First-principles data

With DFT-r2SCAN, we obtain for MnAgAu4 (space group P4/mmm, #123) an energy above hull of 25 meV/atom, a cohesive energy of 3.46 eV/atom, a states at Fermi level of 0.32 per eV per atom, an unenhanced Sommerfeld coefficient of 4.56 mJ/(mol K²), a density of 15.26 g/cm³ and a formation energy with spin-orbit coupling of -0.161 eV/atom.

With r2SCAN+U, we obtain for hexagonal tungsten bronze FeF3 a vibrational entropy (50 K) of 6.4 J/(mol K), a vibrational entropy (100 K) of 24.0 J/(mol K), a vibrational entropy (200 K) of 61.6 J/(mol K), a vibrational entropy (298 K) of 92.0 J/(mol K), a vibrational entropy (600 K) of 154.8 J/(mol K) and a vibrational entropy (1000 K) of 204.4 J/(mol K). In experiments on FeF3 (R-3c), the standard entropy is 98.4 J/(mol K) (298 K).